Simulation summary

Lu6O6SeS2 in #162 by PBEsol => incompressibility 133 GPa
nickel tin fluoride NiSn2F6 in #147 by r2SCAN+U+rVV10 => incompressibility 32 GPa
AuSi in Cmcm by r2SCAN+rVV10 => incompressibility 63 GPa
(H3O)AsF6 in #2 by r2SCAN+rVV10 => incompressibility 20 GPa
Ta6CuAu intermetallic in #123 by PET-OMAD-S (machine-learned potential) => incompressibility 185 GPa
BaCdPF in #129 by r2SCAN+rVV10 => incompressibility 56 GPa
ordered Zr0.75Ti0.25Al2 in #160 by r²SCAN => incompressibility 121 GPa
Po3Se4 in #15 by r2SCAN+rVV10 => incompressibility 32 GPa
Ir4Co intermetallic in #166 by MACE-MPA-0 (machine-learned potential) => incompressibility 360 GPa
TlSO3F in #62 by r²SCAN => incompressibility 24 GPa
ZnAl10O16 in R3m by r2SCAN+rVV10 => incompressibility 215 GPa
Ta6NbIr in Cmmm by r²SCAN => incompressibility 219 GPa
InGa2PBi2 in I-4m2 by PBEsol => incompressibility 48 GPa
MoAl5 intermetallic in #182 by r²SCAN => incompressibility 133 GPa
lanthanum scandium rhodium silicide LaScRhSi2 in #119 by PET-MAD-S 1.6 (machine-learned potential) => incompressibility 93 GPa
ZnCoO(PO4) in #2 by r2SCAN+U => incompressibility 117 GPa
Hf2Pd9Au intermetallic in #123 by r²SCAN => incompressibility 182 GPa
ScMn2SiC in #63 by r²SCAN => incompressibility 156 GPa
SrPt2Al5 intermetallic in #71 by r²SCAN => incompressibility 88 GPa
Fe5CoPt2 intermetallic in #166 by r²SCAN => incompressibility 195 GPa
LuScO3 in Ibca by r2SCAN+rVV10 => incompressibility 174 GPa
CoNiAs in Amm2 by r²SCAN => incompressibility 156 GPa
zirconium niobium carbide ZrNbC2 in #129 by r²SCAN => incompressibility 266 GPa
CaZn3Sn4O12 in Im-3 by r²SCAN => incompressibility 195 GPa